Calculated properties

r2SCAN predicts that orthorhombic Ce2Si7 (Cmmm) has an incompressibility of 99 GPa.